Simulation summary

| Formula | Method | Remark | Result |
|---|---|---|---|
| amorphous Si81Ta19 oxide | r2SCAN | a learned potential made the glass | computed bandgap with tail states 3.920 eV |
| a-Ge2As3Se5 | HSE06 | a learned potential made the glass | computed band gap including tail states 1.71 eV |
| amorphous Si69La31 oxide | r2SCAN | a learned potential made the glass | computed bandgap with tail states 4.553 eV |
| a-LaSiON (25.2 at.% La, 13.6 at.% Si, 53.9 at.% O and 7.3 at.% N) | r2SCAN | a learned potential made the glass | computed bandgap with tail states 3.655 eV |
| amorphous Si63Y37 oxynitride with 11% N | HSE06 | a learned potential made the glass | computed bandgap with tail states 5.151 eV |
| amorphous silicon yttrium aluminum oxide (Si0.68Y0.25Al0.07O1.84) | HSE06 | a learned potential made the glass | computed bandgap with tail states 5.853 eV |
| a-SiAlON (27 at.% Si, 10 at.% Al, 51 at.% O and 12 at.% N) | HSE06 | a learned potential made the glass | computed bandgap with tail states 4.891 eV |
| amorphous silicon tantalum magnesium oxide (Si0.69Ta0.25Mg0.06O2.065) | HSE06 | a learned potential made the glass | computed bandgap with tail states 5.149 eV |